First-principles data

We ran r2SCAN on Sc$_3$In$_7$ (space group C2/m, no. 12) (remark: metallic, and in good metals electrons carry most of the heat) and found that its B/G is 1.84, its P-wave velocity V$_P$ is 4.11 km/s, its S-wave velocity V$_S$ is 2.31 km/s, its mean sound velocity v$_m$ is 2.57 km/s, its Θ$_D$ is 270 K and its κ$_{ph}$,min is 0.61 W/mK.

We ran r2SCAN on Ca2VN3 (space group C2/c) and found that its formation energy is -1.41 eV per atom.

We ran r²SCAN+SOC on Ag$_4$(SO$_4$)Te (space group P2$_1$3, no. 198) (remark: The undoped crystal's own electrons and holes change the coefficient by 10 μV/K or more up to 10¹⁸ per cm³ at 900 K, and the second set's often at heavier doping and lower temperature too. Those values hang on the gap, and on giving electrons and holes the same relaxation time. r2SCAN usually makes a gap too narrow. HSE06 gives these bands a gap of 1.73 eV; The holes are so heavy that they may hop rather than move in bands, which the calculation assumes) and found that its n$_i$(900 K) is 1.1e+17 cm^-3.

We ran TPSSh on LaAuSe$_2$ (space group Pnnm, no. 58) and found that its calculated lowest direct band-gap energy E$_{dir}$ is 2.259 eV.

We ran r2SCAN on cubic magnesium germanide and found that its formation energy is -0.35 eV per atom. When it is measured, the formation enthalpy is -114 kJ/mol.

When Sc$_6$Ir$_5$Cu (space group Immm, no. 71) is calculated with r2SCAN, the mean atomic volume is 16.6 Å³/atom.

When GdCuPb (space group P6$_3$mc, no. 186) is calculated with r2SCAN, the shear modulus is 48.6 GPa, the Young's modulus is 120 GPa, the negative ratio of transverse to axial strain is 0.23, the density is 10.4 g/cm^3, the incompressibility K is 74.0 GPa and the A$_U$ is 0.19.

We ran r²SCAN+U+rVV10 shifted to the HSE06 gap on CaFe2Br8 (space group C2/m) and found that its RI at 589 nm (along b) is 1.95, its RI at 589 nm (11° from the c axis) is 2.03 and its 589 nm refractive index along an indicatrix axis inclined at 16° to a is 2.14.